DFT results

## V<sub>2</sub>O<sub>5</sub> (space group P4<sub>2</sub>/m), (1 1 0)-oriented surface
r²SCAN+U+rVV10 results
surface energy σ: 0.32 J/m²

## PbAl<sub>2</sub>I<sub>2</sub>Br<sub>6</sub> (space group C2/m)
r²SCAN+rVV10 results
modulus of rigidity (G): 4.0 GPa
elastic modulus (E): 10.7 GPa
negative ratio of transverse to axial strain: 0.33
crystal density: 4.18 g/cm³
bulk modulus under hydrostatic loading: 9.3 GPa
universal anisotropy: 2.8

## Bi<sub>2</sub>TeO<sub>6</sub> (space group P2<sub>1</sub>/c), V<sub>O</sub> defect, site 4e at 0.14 0.09 0.22, in equilibrium with the phases into which the crystal would decompose
r²SCAN with HSE06 band edges results
remark: further charges may be stable
E<sub>form</sub> (E<sub>F</sub> at midgap): 2.60 eV

## Ti<sub>6</sub>CoBi<sub>2</sub> (space group P-62m)
DFT-r2SCAN results
orbital-resolved DOS at E<sub>F</sub> for Ti 3d (eV⁻¹ per Ti atom): 0.66
orbital-resolved DOS at E<sub>F</sub> for Co 3d (eV⁻¹ per Co atom): 0.52
orbital-resolved DOS at E<sub>F</sub> for Bi 6s (eV⁻¹ per Bi atom): 0.004
orbital-resolved DOS at E<sub>F</sub> for Bi 6p (eV⁻¹ per Bi atom): 0.043

## Cd<sub>4</sub>PbTe<sub>5</sub> (space group R-3m), at 4.5 GPa
r²SCAN+SOC results
remark: doubtful
electronic density of states near the Fermi level (within about 0.2 eV): 0.200 states/eV per atom

## LaNdAl2O6 (space group R32)
DFT-HSE06 results
crystal density: 6.72 g/cm³
decomposition energy (negative if stable): 2 meV/atom

## Mg<sub>4</sub>Pd<sub>2</sub>PtAu (space group R-3m)
DFT-r2SCAN results
first-neighbor distance r(Mg–Pd): 2.71 Å
first-neighbor distance r(Mg–Pt): 2.71 Å
first-neighbor distance r(Mg–Au): 2.77 Å

## Mg<sub>4</sub>Sb<sub>2</sub>O<sub>9</sub> (space group P-3c1), F<sub>O</sub> defect, site 12g at 0.03 0.35 0.91, in the growth that favours it most
r²SCAN with HSE06 band edges results
E<sub>form</sub> at the VBM (q = +1): -2.13 eV
E<sub>form</sub> at the VBM (q = 0): 1.71 eV
E<sub>form</sub> at the VBM (q = -1): 5.57 eV